First-principles data

When VNiSi (100) (Pnma, #62) (V-terminated, with Ni beneath) is calculated with r2SCAN meta-GGA, the magnetic moment within the atomic spheres of the uppermost V atoms is 2.08 Bohr magnetons.
We ran r2SCAN meta-GGA on Mn3As2 (010) (C2/m, #12) (Mn3As2-terminated, with Mn3As2 beneath) and found that its magnetic moment within the atomic spheres of the uppermost Mn atoms is 4.05 Bohr magnetons.
We ran r2SCAN meta-GGA on Y3Co2Ge4 (010) (C2/m, #12) (Y3Co2Ge4-terminated, with Y3Co2Ge4 beneath) and found that its magnetic moment within the atomic spheres of the uppermost Co atoms is 1.74 Bohr magnetons.
When the (110) surface of Heusler Co2MnSi (Fm-3m) (ending in Co2MnSi over Co2MnSi) is calculated with r2SCAN meta-GGA, the magnetic moment within the atomic spheres of the uppermost Co atoms is 1.34 Bohr magnetons and the magnetic moment within the atomic spheres of the uppermost Mn atoms is 3.61 Bohr magnetons.
We ran r2SCAN+U on FeAuF6 (11-20) (R-3, #148) (F-terminated, with F and F beneath) and found that its magnetic moment within the atomic spheres of the uppermost Au atoms is 0.02 Bohr magnetons and its magnetic moment within the atomic spheres of the uppermost Fe atoms is 3.79 Bohr magnetons.
When the (11-1) surface of AgNi(CO3)2 (C2/c) (ending in O over O and Ag) is calculated with r2SCAN+U, the magnetic moment within the atomic spheres of the uppermost Ag atoms is 0.22 Bohr magnetons and the magnetic moment within the atomic spheres of the uppermost Ni atoms is 1.69 Bohr magnetons.
When In3CrF6 (01-12) (R-3, #148) (In-terminated, with F beneath) is calculated with r2SCAN+U, the magnetic moment within the atomic spheres of the uppermost Cr atoms is 2.39 Bohr magnetons.
When the (111) surface of YbRh (Pm-3m) (ending in half a plane of Rh over Yb) is calculated with r2SCAN meta-GGA, the magnetic moment within the atomic spheres of the uppermost Yb atoms is 0.40 Bohr magnetons.
When NiSiO3 (110) (C2/c, #15) (O-terminated, with Ni and O beneath) is calculated with r2SCAN+U, the magnetic moment within the atomic spheres of the uppermost Ni atoms is 1.65 Bohr magnetons.
When the (001) surface of GdBiO4 (P21/c) (ending in O over GdO) is calculated with r2SCAN meta-GGA, the magnetic moment within the atomic spheres of the uppermost Gd atoms is 6.83 Bohr magnetons.
We ran r2SCAN meta-GGA on BaLa4Cu4FeO13 (100) (P4/m, #83) (terminated by half a plane of Ba, with CuO beneath) and found that its magnetic moment within the atomic spheres of the uppermost Fe atoms is 3.51 Bohr magnetons.
When TaCo3 (0001) (R-3m, #166) (Ta-terminated, with 3 Co beneath) is calculated with r2SCAN meta-GGA, the magnetic moment within the atomic spheres of the uppermost Co atoms is 1.43 Bohr magnetons.
When α-CuNb2O6 (011) (O-terminated, with O, Nb, O, NbO, 2 O, O and Nb beneath) is calculated with r2SCAN meta-GGA, the magnetic moment within the atomic spheres of the uppermost Cu atoms is 0.65 Bohr magnetons.
When Y2Ti3Si4 (100) (P2_1/c, #14) (Si-terminated, with Y beneath) is calculated with r2SCAN meta-GGA, the magnetic moment within the atomic spheres of the uppermost Ti atoms is 0.28 Bohr magnetons.
We ran r2SCAN meta-GGA on the (0001) surface of Zr2Fe3Si (P63/mmc) (ending in half a plane of Si over Zr) and found that its magnetic moment within the atomic spheres of the uppermost Zr atoms is 0.61 Bohr magnetons.
When the (10-10) surface of V5Ge3 (P63/mcm) (ending in Ge over V) is calculated with r2SCAN meta-GGA, the magnetic moment within the atomic spheres of the uppermost V atoms is 1.30 Bohr magnetons.
When the (110) surface of TaFeRu2 (Fm-3m) (ending in TaFeRu2 over TaFeRu2) is calculated with r2SCAN meta-GGA, the magnetic moment within the atomic spheres of the uppermost Fe atoms is 3.42 Bohr magnetons and the magnetic moment within the atomic spheres of the uppermost Ru atoms is 0.57 Bohr magnetons.
We ran r2SCAN meta-GGA on TbCrO4 (101) (I4_1/amd, #141) (O-terminated, with CrO and O beneath) (remark: 4f moments left out) and found that its magnetic moment within the atomic spheres of the uppermost Cr atoms is 0.03 Bohr magnetons.
When the (001) surface of K2MoOCl5 (Pnma) (ending in Cl over OCl and Cl) is calculated with r2SCAN+rVV10, the magnetic moment within the atomic spheres of the uppermost Mo atoms is 0.38 Bohr magnetons.
When LaCr2Si2C (101) (P4/mmm, #123) (terminated by half a plane of CrC, with Si beneath) is calculated with r2SCAN meta-GGA, the magnetic moment within the atomic spheres of the uppermost Cr atoms is 2.34 Bohr magnetons.
When Rb2RuO4 (001) (Pnma, #62) (Rb-terminated, with 2 O beneath) is calculated with r2SCAN meta-GGA, the magnetic moment within the atomic spheres of the uppermost Ru atoms is 0.80 Bohr magnetons.
We ran r2SCAN meta-GGA on the (010) surface of RuIrO4 (Cmmm) (ending in O over RuIrO2) and found that its magnetic moment within the atomic spheres of the uppermost Ru atoms is 0.46 Bohr magnetons.
We ran r2SCAN+rVV10 on Cu(BF4)2 (110) (C2/m, #12) (F-terminated, with F and B beneath) and found that its magnetic moment within the atomic spheres of the uppermost Cu atoms is 0.77 Bohr magnetons.